{"compound": "Pt2TeSe3", "space_group": "Pmc2_1, orthorhombic", "method": "PET-OMAD-S (machine-learned potential)", "unit cell volume [Å³]": 252.3, "number of formula units Z": 2}
{"compound": "Ba2NbSnO6 (barium niobium tin oxide)", "space_group": "P4/mmm, tetragonal", "method": "GGA-PBEsol", "unit cell volume (Z = 1) [Å³]": 143.2}